Calculated properties

With TM, we obtain for Ag2AsOF5 (Imm2) a volume of the unit cell of 300.0 Å³ and a number of formula units Z of 2.